Calculated properties

Task: estimate the r2SCAN+D3(BJ)-ATM result for wurtzite mercury selenide [P6_3mc].
Answer: volume of the conventional unit cell 116.8 Å³ and number of formula units Z 2

Task: estimate the LDA result for InAl3P4 [Pmm2].
Answer: volume of the conventional unit cell 169.6 Å³ and number of formula units Z 1

Q: What does r2SCAN give for L12 ScPt3 [Pm-3m]?
A: The volume of the conventional unit cell (Z = 1) is 62.92 Å³.

Q: What does PBE give for Li2Ag2Sn2SbAs3 [Fmm2]?
A: The volume of the conventional unit cell is 993.0 Å³ and the number of formula units Z is 4.